DFT-PBEsol predicts that AlGaPSb (P3m1, No. 156) has a stiffness matrix element C44 of 27.47 GPa, a VRH Poisson's ratio of 0.275, a Vickers hardness HV from an empirical formula of 4.955 GPa, a longitudinal acoustic velocity (polycrystalline average) of 5.003 km/s, a vt (polycrystal) of 2.788 km/s and a Debye temperature derived from elastic moduli of 318.1 K.

DFT-HSE06 gives the (001) surface of Cl2Cu2O6Se2Sr (P21, No. 4) (outermost layer Cu, subsurface SeO2Cl, from the bulk band edges) a conduction band minimum below the vacuum level of 4.43 eV.